DFT results

When La2FeSiO6 (P-1) is calculated with SevenNet-l3i5 (machine-learned potential) (remark: not the ground state), the unit cell volume is 116.5 Å³ and the number of formula units Z is 1.
We ran r2SCANh on GdCuHg$_7$Zn$_7$Se$_8$S$_8$ (Cm) and found that its volume of the unit cell is 1558 Å³ and its number of formula units Z is 2.
We ran DFT-PBEsol on NbTe (P63/mmc) and found that its volume of the unit cell is 91.32 Å³ and its number of atoms in the cell is 4.
We ran r2SCAN+D4 on rhombohedral YOCl and found that its unit cell volume (hexagonal axes) is 349.2 Å³, its number of formula units Z is 6 and its volume per atom is 19.40 Å³.
We ran DFT-HSE06 on KCO$_2$F (Cm) and found that its cell volume (10 atoms) is 162.6 Å³ and its volume per atom is 16.26 Å³.
We ran HSEsol on L10 FePt and found that its cell volume V is 27.48 Å³ and its number of formula units Z is 1.
When CdZn$_5$S$_4$Se$_2$ (P3m1) is calculated with Stillinger-Weber (force field), the unit cell volume (Z = 1) is 259.3 Å³.
We ran DFT-PBE on Cr$_2$Te$_3$ (R$\bar{3}$) and found that its unit-cell volume (hexagonal axes, 30 atoms) is 759.2 Å³.
When SrIrGe (P$\bar{6}$m2) is calculated with DFT-r2SCAN, the unit cell volume is 71.19 Å³ and the number of atoms in the cell is 3.
When HfSiC2 (P63mc) is calculated with DFT-PBEsol, the volume of the unit cell (8 atoms) is 103.5 Å³ and the volume per atom is 12.94 Å³.
When Sc$_5$BiSe$_4$ (Immm) is calculated with r2SCAN+SOC, the cell volume is 433.8 Å³ and the number of formula units Z is 2.
We ran DFT-PBEsol on MgV$_2$Se$_4$ (C2/m) and found that its volume of the conventional unit cell is 258.5 Å³, its number of atoms in the cell is 14 and its volume per atom is 18.46 Å³.
We ran DFT-r2SCAN on Rb$_2$HfBr$_6$ (I4/m) and found that its volume of the conventional unit cell is 622.0 Å³ and its number of formula units Z is 2.
When TaMo$_3$S$_5$Te$_3$ (Pm) is calculated with r2SCAN+D3(BJ), the cell volume V is 250.8 Å³ and the number of formula units Z is 1.
We ran SevenNet-l3i5 (machine-learned potential) on AlP (P$\bar{6}$m2) and found that its volume of the conventional unit cell is 33.30 Å³ and its number of atoms in the cell is 2.
We ran PET-OMAD-S (machine-learned potential) on Sr$_2$Ga$_3$ (Cmcm) and found that its cell volume (20 atoms) is 541.7 Å³.
When KSnSb (P6$_3$mc) is calculated with DFT-PBE, the volume of the conventional unit cell (6 atoms) is 227.2 Å³.
We ran SevenNet-0+D3(BJ) (machine-learned potential) on dehydroxylated pyrophyllite (Al2Si4O11) (P-1) and found that its unit cell volume (17 atoms) is 223.4 Å³ and its volume per atom is 13.14 Å³.
When rock-salt ZrN (Fm-3m) is calculated with AM05, the unit-cell volume (8 atoms) is 94.20 Å³.
We ran DFT-PBEsol on BaAg$_2$Al (P6$_3$/mmc) and found that its cell volume V is 207.2 Å³ and its number of atoms in the cell is 8.
When GeSi$_3$O$_8$ (Immm) is calculated with MACE-MPA-0 (machine-learned potential), the cell volume is 203.8 Å³ and the number of formula units Z is 2.
We ran OFR2 on Cs$_3$K$_2$AgSb$_2$ (R$\bar{3}$m) and found that its unit-cell volume (hexagonal axes, Z = 3) is 960.7 Å³.
When Al$_5$P$_3$As$_2$ (I$\bar{4}$m2) is calculated with GFN1-xTB (tight binding), the unit cell volume is 429.8 Å³ and the number of formula units Z is 2.
We ran DFT-PBE on ZnP$_2$O$_6$ (C2/c) and found that its unit cell volume is 436.3 Å³ and its number of formula units Z is 4.